DFT results

With HSE06, we obtain for Pt3P2 in P-4m2 an E_f of -0.36 eV per atom.